First-principles data

According to r²SCAN+U, CaV(AsO4)2 [#12] has a modulus of rigidity (G) of 48.6 GPa, an elastic modulus of 118 GPa, a Poisson coefficient of 0.22, a mass per unit volume of 3.99 g cm⁻³, a bulk modulus of 60.5 GPa and a universal anisotropy index A^U of 1.1.

At the HSE06 level, interstitial Mn diffusion in hexagonal BN (charge state +2, unpaired electrons: 5) shows a barrier to migration along the (0 0 1) plane of 0.51 eV.